Simulation summary

Formula	Space group	System	Functional	Remark	Result
Ta3Al3C	Fd-3m, no. 227	-	DFT-r2SCAN	-	net magnetic moment 0.00 μB/atom
Ca3MgCu2	P4/mmm, no. 123	-	DFT-PBEsol	-	lowest optical phonon at the zone centre (negative if imaginary) 71.58 cm⁻¹
strontium tellurate (SrTeO4)	P2/c, no. 13	-	r2SCAN shifted to the HSE06 gap	-	onset of direct absorption at 1 per μm 4.30 eV; calculated onset above band gap 0.56 eV; onset of direct absorption at 10 per μm 4.80 eV; direct absorption at 589 nm 0.00 per μm; efficiency of an ideal solar cell 0.5 μm thick by direct absorption 0.0 %
tantalum dioxide (TaO2)	I41/a, no. 88	holes	r2SCAN + spin-orbit coupling	The undoped crystal's own electrons and holes change the coefficient by 10 μV/K or more up to 10¹⁸ per cm³ at 300 K, up to 10²⁰ at 600 K and up to 10²⁰ at 900 K, and the second set's often at heavier doping and lower temperature too. Those values, of which some even have their sign reversed, hang on the gap, and on giving electrons and holes the same relaxation time. r2SCAN usually makes a gap too narrow. HSE06 gives these bands a gap of 1.07 eV	Seebeck coefficient at 300 K (doping 1e+18 per cm³) 684 μV/K; Seebeck coefficient at 300 K (doping 1e+19 per cm³) 506 μV/K; Seebeck coefficient at 300 K (doping 1e+20 per cm³) 308 μV/K; Seebeck coefficient at 300 K (doping 1e+21 per cm³) 113 μV/K
RuRh3	P63/mmc, no. 194	-	DFT-PBEsol	-	resistivity from phonons at 300 K (in the basal plane) 14.01 μΩ cm; resistivity from phonons at 300 K (along c) 9.304 μΩ cm; electron-phonon coupling constant λ 0.491; electrons' mean free path at 300 K 4.396 nm
Bi3TaO7	P-1, no. 2	-	DFT-r2SCAN	has imaginary modes	most imaginary phonon frequency -10 cm-1; highest phonon frequency 835 cm-1
NbW2Mo(110) surface	F-43m, no. 216	6.7 Å thick layer	WC	doubtful: it includes the strain energy of another functional's geometry	surface energy 3.45 J/m2
Ba2Cu2Cd2S5	C2/m, no. 12	-	r2SCAN + spin-orbit coupling	-	valence spin splitting 0.00 meV; valence spin splitting coefficient α 0.00 eV Å; conduction spin splitting 0.00 meV; conduction spin splitting coefficient α 0.00 eV Å
BaBiRuO6	P312	-	r2SCAN and HSE06	-	elastic constant (C11) 175 GPa; elastic constant (C12) 97.8 GPa; elastic constant (C13) 51.4 GPa; elastic constant (C33) 92.7 GPa; elastic constant (C44) 32.2 GPa; elastic constant (C15) -13.9 GPa
NiUCl6	C2/m, no. 12	-	r2SCAN+U+rVV10	-	nearest neighbours (Ni–Cl) 2.41 Å; nearest neighbours (U–Cl) 2.61 Å
Y2AuGa	P21/m, no. 11	-	DFT-r2SCAN	-	formation energy -0.83 eV/atom
tetragonal platinum(II) oxide	-	-	DFT-r2SCAN	-	absorption of a small sphere in water (400 to 700 nm) 6.0 μm²/μm³; absorption of a small sphere in water (700 to 1350 nm) 2.9 μm²/μm³
monoclinic CoGe	C2/m	-	DFT-r2SCAN	-	nearest neighbours (Co–Ge) 2.35 Å
Na3Pa3UN8	R-3m, no. 166	-	DFT-HSE06	-	calculated least direct gap 3.25 eV; calculated band gap with spin-orbit coupling 2.68 eV; calculated least direct gap with spin-orbit coupling 2.71 eV
ordered Mg0.5Cd0.5Se	P-4m2, no. 115	Se_i defect	r2SCAN+rVV10 with HSE06 band edges	-	transition level above valence band (+1/0) 0.43 eV; transition level below conduction band (+1/0) 2.06 eV
benitoite-type BaSi4O9	-	F_O defect, Wyckoff position 6k (0.4, 0.26, 0.25), at the defect's most favourable chemical potential limit	r2SCAN with HSE06 band edges	-	formation energy with Fermi level at valence band top (charge +1) -1.35 eV; formation energy with Fermi level at valence band top (charge 0) 3.36 eV; formation energy with Fermi level at valence band top (charge -1) 6.46 eV